Simulation summary

* Na2LiRhH6 (P-3m1, no. 164), under biaxial strain of +0.8% in the (0001) plane: DFT-PBEsol calculated lowest direct bandgap 3.006 eV
* K3CrH6 (Fm-3m), (110) surface, 8.9 Å film: DFT-PBEsol valence band maximum below the vacuum level 3.56 eV
* K2BaCu(NO2)6 (Fmmm, no. 69): DFT-r2SCAN effective density of states at the valence band edge at 300 K 6.2e+20 cm^-3, E(VB) − E(VB−1) in the spin channel of the valence-band maximum 1.09 eV, energy separation between the spin-up and spin-down valence-band maxima 0.27 eV
* HfPdGa (P-62c, no. 190): DFT-r2SCAN Drude plasma energy ħΩ_p 1.83 eV, root-mean-square Fermi velocity 2.52 ×10⁵ m/s, ρ0 × λ 40.7 ×10⁻¹⁶ Ω m², smallest principal plasma frequency 0.99 eV, max. plasma freq. 2.85 eV, ρλ along the most favorable axis 18.3 ×10⁻¹⁶ Ω m²
* CH4LiN3 (P21/c): r2SCAN+rVV10 vibrational Helmholtz energy A_vib at 50 K 210 meV atom⁻¹, vibrational Helmholtz energy A_vib at 100 K 209 meV atom⁻¹, vibrational Helmholtz energy A_vib at 200 K 205 meV atom⁻¹, vibrational Helmholtz energy A_vib at 298 K 198 meV atom⁻¹, vibrational Helmholtz energy A_vib at 600 K 154 meV atom⁻¹, vibrational Helmholtz energy A_vib at 1000 K 58 meV atom⁻¹
* RuNiCoGa (F-43m, no. 216): DFT-PBEsol enthalpy of formation -0.05 eV/atom
* LaCu2GaAl (P4/nmm): DFT-r2SCAN reflectance at a wavelength of 450 nm 52 %, reflectance at a wavelength of 550 nm 51 %, reflectance at a wavelength of 633 nm 59 %, reflectance at a wavelength of 650 nm 60 %
* Pt2SiS6 (R-3, no. 148): r2SCAN+rVV10 enthalpy of formation -0.57 eV/atom
* LiSr3TaO6 (R-3c, no. 167): DFT-r2SCAN E_above_hull 0.0 meV atom⁻¹, cohesive energy 5.99 eV/atom, theoretical density 5.85 g/cm3, spin-orbit-corrected formation energy per atom -3.080 eV/atom
* KFe3(SeO4)2(OH)6 (R-3m): r2SCAN+U specific isochoric heat capacity cv at T = 298 K 0.696 J g⁻¹ K⁻¹
* diamond cubic Si, substitutional Te neighboring an interstitial F atom: DFT-HSE06 binding energy Eb (> 0 is attractive) for EF at the VBM -0.11 eV, binding energy Eb (> 0 is attractive) for EF at midgap 1.04 eV, binding energy Eb (> 0 is attractive) for EF at the CBM 0.98 eV, binding energy Eb (> 0 is attractive) for neutral pair from neutral constituents 1.66 eV
* LiO2Cl (Cmcm, no. 63): DFT (LDA) (remark: doubtful: it relaxed to a cell whose proportions differ from the given one's by over 8%; without LO-TO splitting) maximum zone-center phonon frequency (no LO-TO splitting) 826 1/cm
* La6PtAu5 (Immm, no. 71): DFT-r2SCAN real part ε1 of the complex permittivity for 633 nm light -6.1, dielectric loss factor ε″ at 633 nm wavelength 19
* Rb2BaBi2O7 (I4/mmm, no. 139): DFT-r2SCAN main component Vzz of the EFG tensor at Rb 1.77 ×10²¹ V/m², η of the EFG at Rb 0.00, Rb quadrupolar coupling constant CQ (absolute value) 5.73 MHz, highest nuclear quadrupole resonance frequency of rubidium 2.86 MHz, main component Vzz of the EFG tensor at Ba -1.65 ×10²¹ V/m², η of the EFG at Ba 0.00
* BaLaPd2P2 (P-3m1): revTPSS enthalpy of formation -1.13 eV/atom
* La2Se3 (R-3c, no. 167): r2SCAN+rVV10 La–Se nearest-neighbor distance 2.97 Å
* VFeRh4Zn2 (P4/mmm, no. 123): DFT-r2SCAN Rh–Zn nearest-neighbor distance 2.58 Å, V–Rh nearest-neighbor distance 2.58 Å, Fe–Rh nearest-neighbor distance 2.59 Å
* Mg2Ir3Sn2 (R-3m): DFT-r2SCAN (remark: metallic, and in good metals electrons carry most of the heat) B/G ratio 2.28, longitudinal sound velocity 4.41 km s⁻¹, vt 2.32 km s⁻¹, mean acoustic wave velocity 2.59 km s⁻¹, θD 296 K, amorphous limit of the lattice thermal conductivity 0.74 W/(m·K)
* BaZn2GaSi (I4mm, no. 107): DFT-r2SCAN C_abs/V of a small sphere in water (400–700 nm) 12 μm²/μm³, C_abs/V of a small sphere in water (700–1350 nm) 7.4 μm²/μm³
* WMoSe4 (Cmm2, no. 35): HSE06 + spin-orbit coupling undoped thermopower at 900 K with ∇T along a 17 μV/K, Seebeck coefficient along b at zero doping and T = 900 K -298 μV/K, intrinsic Seebeck coefficient along the c axis at 900 K -10 μV/K
* LiCd2InTe4 (I-42m, no. 121): phonons at Γ and the response to a field (r2SCAN+rVV10) static dielectric constant used in AMSET 9.7, effective polar-optical-phonon (POP) energy 19 meV
* CaCdSnGeTe4 (Pmmm, no. 47): r2SCAN+rVV10 enthalpy of formation -0.62 eV/atom
* AuAmBr6 (C2/m): r2SCAN+rVV10 E_above_hull 78 meV atom⁻¹, cohesive energy 2.84 eV/atom, theoretical density 5.96 g/cm3, spin-orbit-corrected formation energy per atom -0.938 eV/atom
* Au2InAlS2Se2 (C2, no. 5): DFT-HSE06 volume per atom 25.5 A^3/atom